Simulation summary

When orthorhombic ZrAs₂O₇ (Pnnm) is calculated with DFT (r2SCAN), the unit-cell volume (20 atoms) is 357.2 Å³.

We ran DFT (PBE) on cubic SrF₂ and found that its volume of the conventional unit cell (12 atoms) is 200.9 Å³.

When rhombohedral NaAl₂TaO₆ (R3̄) is calculated with DFT (r2SCAN), the unit cell volume (hexagonal axes, Z = 3) is 327.3 Å³ and the volume per atom is 10.91 Å³.

We ran PBE+U on monoclinic PbFeTaO₅ (C2/c) and found that its cell volume is 469.1 Å³ and its number of atoms in the cell is 32.

We ran hybrid DFT (HSE06) on orthorhombic PbHg₃S₂Se₂ (Fmm2) and found that its cell volume V (Z = 4) is 958.0 Å³.

We ran DFT (r2SCAN) on monoclinic Rb₂In₂As₂O (C2/m) and found that its unit cell volume is 389.1 Å³ and its number of atoms in the cell is 14.

We ran PET-OMat-S (machine-learned potential) on rhombohedral VAu₃ (R3̄m) and found that its conventional cell volume (hexagonal axes, Z = 3) is 210.4 Å³.

We ran DFT (r2SCAN) on tetragonal La₅YGe₄ (I4/mcm) and found that its unit cell volume (Z = 8) is 2303 Å³.

We ran DFT (PBEsol) on La3CoBi (R-3m) and found that its unit cell volume (hexagonal axes, Z = 3) is 431.4 Å³.

We ran DFT (PBEsol) on Mn7Ru (I4/mmm) (remark: not the ground state; doubtful) and found that its unit-cell volume (Z = 2) is 172.3 Å³.

When triclinic K₄LiSn₂N₃ (P1) is calculated with DFT (r2SCAN), the cell volume (20 atoms) is 557.4 Å³.

We ran DFT (r2SCAN) on L10 NiPd and found that its unit cell volume (Z = 1) is 25.81 Å³ and its volume per atom is 12.91 Å³.

When orthorhombic PtAu₂Fe₄ (Cmmm) is calculated with PET-OMat-S (machine-learned potential), the volume of the unit cell is 204.8 Å³, the number of atoms in the cell is 14 and the volume per atom is 14.63 Å³.

When tetragonal LaMg₄Si₂ (P4₂/mnm) is calculated with DFT (r2SCAN), the unit-cell volume (Z = 2) is 305.6 Å³ and the volume per atom is 21.83 Å³.

When tetragonal W₃MoO₁₂ (P4) is calculated with PET-OMat-S (machine-learned potential), the unit cell volume is 226.9 Å³ and the number of formula units Z is 1.

We ran SevenNet-0 (machine-learned potential) on Li5TaO5 (C2/m) and found that its volume of the unit cell (22 atoms) is 221.2 Å³.

We ran CHGNet 0.3.0 (machine-learned potential) on U2RhC2 (I4/mmm) and found that its unit-cell volume is 150.3 Å³ and its number of formula units Z is 2.

When CuCoO3 (R-3) is calculated with r²SCAN+U, the cell volume (hexagonal axes, Z = 6) is 270.0 Å³.

When tetragonal Cu₅PdNi₂ (I4/mmm) is calculated with SevenNet-l3i5 (machine-learned potential), the volume of the unit cell is 192.2 Å³ and the number of atoms in the cell is 16.

We ran r²SCAN+SOC on orthorhombic Ca₂PtZn (Amm2) and found that its cell volume V is 194.6 Å³, its number of formula units Z is 2 and its volume per atom is 24.33 Å³.

When Y2RhSn (P21/m) is calculated with DFT (PBEsol), the cell volume (8 atoms) is 192.2 Å³.

We ran DFT (r2SCAN) on rhombohedral Ti₄BN₃ (R3̄m) and found that its unit cell volume (hexagonal axes, 24 atoms) is 238.2 Å³ and its volume per atom is 9.927 Å³.

When Gd2V2O2Se3 (P63/mmc) is calculated with DFT (r2SCAN), the cell volume V (18 atoms) is 329.4 Å³.

We ran DFT (r2SCAN) on orthorhombic MnIr₂ (Cmcm) and found that its unit cell volume (12 atoms) is 166.0 Å³ and its volume per atom is 13.83 Å³.